With r²SCAN+rVV10 shifted to the HSE06 gap, we obtain for sodium barium bismuth arsenide (Na3Ba3BiAs2) (space group P-62m) a calculated offset of the absorption onset above the band gap of 0.17 eV, an E_onset (direct absorption, α = 10/μm) of 2.08 eV, an optical absorption coefficient for vertical transitions at a wavelength of 589 nm of 10 per μm and an ideal solar cell efficiency for a 0.5 μm thick absorber with direct absorption only of 28.1 %.
With r²SCAN+rVV10, we obtain for the (10-11) surface of Ba2CaB6O12 (space group R-3) a surface energy of 0.7 J m⁻².
With DFT-r2SCAN, we obtain for tungsten germanide (W6Ge) (space group P4/nmm) a formation enthalpy of 0.0 eV per atom.
With DFT-r2SCAN, we obtain for Hf3Ir2Sn3 intermetallic (space group P-62m) a formation enthalpy of -0.6 eV per atom.